## hafnium trisulphide (space group Cmcm, No. 63)
r²SCAN+rVV10 and r²SCAN results
electron polaron coupling constant α: 0.740
binding energy of the electron polaron: 25 meV
electron polaron mass: 0.76 mₑ
valence-band Fröhlich constant: 0.887
polaron binding energy E<sub>p</sub> (holes): 30 meV
m* (hole polaron): 1.2 mₑ

## Cs3Na2SnP3 (space group Cmce)
r²SCAN+rVV10 and r²SCAN results
electron polaron coupling constant α: 1.67
binding energy of the electron polaron: 39 meV
electron polaron mass: 0.97 mₑ
average ħω_LO: 23 meV

## brownmillerite Sr2In2O5 (space group Ima2)
r²SCAN results
electron polaron coupling constant α: 1.66
binding energy of the electron polaron: 93 meV
electron polaron mass: 0.44 mₑ
average ħω_LO: 55 meV

## PbB2O3F2 (space group P31m)
r²SCAN results
electron polaron coupling constant α: 4.23
binding energy of the electron polaron: 225 meV
electron polaron mass: 2.9 mₑ
average ħω_LO: 50 meV

## LaP3O9 (space group C2221)
r²SCAN results
electron polaron coupling constant α: 16.5
average ħω_LO: 57 meV

## Zr3Ni4Bi2Sb2 (space group I-42m)
r²SCAN results
electron polaron coupling constant α: 0.155
binding energy of the electron polaron: 4.6 meV
electron polaron mass: 0.63 mₑ
valence-band Fröhlich constant: 0.167
polaron binding energy E<sub>p</sub> (holes): 5.0 meV
m* (hole polaron): 0.62 mₑ

## Ca<sub>2</sub>SeS (space group R-3m, No. 166)
r²SCAN results
electron polaron coupling constant α: 1.48
binding energy of the electron polaron: 57 meV
electron polaron mass: 0.56 mₑ
valence-band Fröhlich constant: 1.77
polaron binding energy E<sub>p</sub> (holes): 69 meV
m* (hole polaron): 0.99 mₑ

## Cd4Se3S (space group Pmn21)
r²SCAN+rVV10 and r²SCAN results
electron polaron coupling constant α: 0.421
binding energy of the electron polaron: 12 meV
electron polaron mass: 0.12 mₑ
valence-band Fröhlich constant: 1.12
polaron binding energy E<sub>p</sub> (holes): 32 meV

## Zr3Ni3Sb4 (space group I-43d)
r²SCAN results
electron polaron coupling constant α: 0.185
binding energy of the electron polaron: 4.3 meV
electron polaron mass: 0.48 mₑ
valence-band Fröhlich constant: 0.330
polaron binding energy E<sub>p</sub> (holes): 7.7 meV
average ħω_LO: 23 meV

## BaPbSi<sub>2</sub>O<sub>6</sub> (space group Cmcm, No. 63)
r²SCAN results
electron polaron coupling constant α: 3.43
binding energy of the electron polaron: 179 meV
electron polaron mass: 2.0 mₑ
average ħω_LO: 50 meV

## Rb<sub>2</sub>CdO<sub>2</sub> (space group Pbcn, No. 60)
r²SCAN results
electron polaron coupling constant α: 2.62
binding energy of the electron polaron: 89 meV
electron polaron mass: 0.64 mₑ
average ħω_LO: 33 meV

## Zn<sub>4</sub>Si<sub>2</sub>O<sub>7</sub>(OH)<sub>2</sub>·H<sub>2</sub>O (space group Imm2, No. 44)
r²SCAN results
electron polaron coupling constant α: 2.16
binding energy of the electron polaron: 129 meV
electron polaron mass: 0.65 mₑ
average ħω_LO: 58 meV

## SrAlGeH (space group P3m1, No. 156)
r²SCAN results
electron polaron coupling constant α: 0.509
binding energy of the electron polaron: 20 meV
valence-band Fröhlich constant: 0.544
polaron binding energy E<sub>p</sub> (holes): 22 meV
average ħω_LO: 40 meV

## La3AsS6 (space group Cmc21)
r²SCAN+rVV10 and r²SCAN results
electron polaron coupling constant α: 2.14
binding energy of the electron polaron: 76 meV
electron polaron mass: 2.2 mₑ
valence-band Fröhlich constant: 2.05
polaron binding energy E<sub>p</sub> (holes): 73 meV
m* (hole polaron): 1.9 mₑ

## monoclinic strontium acetylide
r²SCAN results
electron polaron coupling constant α: 2.41
binding energy of the electron polaron: 106 meV
electron polaron mass: 0.86 mₑ
valence-band Fröhlich constant: 6.48
average ħω_LO: 43 meV

## argutite (germanium(IV) oxide)
r²SCAN results
electron polaron coupling constant α: 1.13
binding energy of the electron polaron: 99 meV
electron polaron mass: 0.33 mₑ
valence-band Fröhlich constant: 2.52
polaron binding energy E<sub>p</sub> (holes): 227 meV
m* (hole polaron): 2.3 mₑ

## BaSe (space group Pm-3m)
r²SCAN+rVV10 and r²SCAN results
electron polaron coupling constant α: 2.00
binding energy of the electron polaron: 43 meV
electron polaron mass: 0.62 mₑ
valence-band Fröhlich constant: 2.14
polaron binding energy E<sub>p</sub> (holes): 47 meV
m* (hole polaron): 0.68 mₑ

## BaAgScSeS<sub>2</sub> (space group Cmcm, No. 63)
r²SCAN results
electron polaron coupling constant α: 2.51
binding energy of the electron polaron: 74 meV
electron polaron mass: 1.8 mₑ
valence-band Fröhlich constant: 2.13
polaron binding energy E<sub>p</sub> (holes): 62 meV
m* (hole polaron): 1.1 mₑ

## MgAl<sub>2</sub>Si<sub>6</sub>O<sub>16</sub> (space group P1, No. 1)
r²SCAN results
electron polaron coupling constant α: 2.13
binding energy of the electron polaron: 186 meV
electron polaron mass: 0.81 mₑ
average ħω_LO: 85 meV

## barium hexafluoroplumbate(IV) (space group R-3, No. 148)
r²SCAN results
electron polaron coupling constant α: 5.21
binding energy of the electron polaron: 193 meV
electron polaron mass: 3.5 mₑ
average ħω_LO: 34 meV

## dravite (NaMg<sub>3</sub>Al<sub>6</sub>Si<sub>6</sub>O<sub>18</sub>(BO<sub>3</sub>)<sub>3</sub>(OH)<sub>4</sub>)
r²SCAN results
electron polaron coupling constant α: 2.04
binding energy of the electron polaron: 193 meV
electron polaron mass: 0.77 mₑ
valence-band Fröhlich constant: 5.91
average ħω_LO: 92 meV

## LaGaOSe<sub>2</sub> (space group Pca2<sub>1</sub>, No. 29)
r²SCAN results
electron polaron coupling constant α: 2.25
binding energy of the electron polaron: 82 meV
electron polaron mass: 2.1 mₑ
valence-band Fröhlich constant: 1.73
polaron binding energy E<sub>p</sub> (holes): 63 meV
m* (hole polaron): 1.1 mₑ

## Ag<sub>3</sub>P<sub>11</sub> (space group Cm, No. 8)
r²SCAN results
electron polaron coupling constant α: 0.078
binding energy of the electron polaron: 1.7 meV
electron polaron mass: 0.52 mₑ
valence-band Fröhlich constant: 0.065
polaron binding energy E<sub>p</sub> (holes): 1.4 meV
m* (hole polaron): 0.36 mₑ

## Ca4N2S (space group Cmcm)
r²SCAN results
electron polaron coupling constant α: 1.49
binding energy of the electron polaron: 74 meV
electron polaron mass: 0.63 mₑ
valence-band Fröhlich constant: 2.81
polaron binding energy E<sub>p</sub> (holes): 141 meV
m* (hole polaron): 3.2 mₑ